DFT results

r2SCAN+rVV10 run on CrSiS3 [R-3] finished: magnetic moment = 0.00 μB per atom
r2SCAN+rVV10 shifted to the HSE06 gap run on C9H11Br2NO2 [P-1] finished: onset of direct absorption at 1 per μm = 4.17 eV, calculated onset above band gap = 0.09 eV, onset of direct absorption at 10 per μm = 5.87 eV, direct absorption at 589 nm = 0.00 per μm, efficiency of an ideal solar cell 0.5 μm thick by direct absorption = 0.0 %
r2SCAN run on YCoIr [Imma] finished: interband ε2 (0.5 eV) = 51, interband ε2 (0.75 eV) = 47, interband ε2 (1 eV) = 46, interband ε2 (1.25 eV) = 36, interband ε2 (1.5 eV) = 30, interband ε2 (2 eV) = 24
r2SCAN run on BaSr4Ca5 [P4/mmm] finished: density = 2.26 g/cm³